Simulation summary

YTe₂ (No. 164) by r2SCAN+D4 → volume of the unit cell 105.2 Å³, number of atoms in the cell 3, volume per atom 35.07 Å³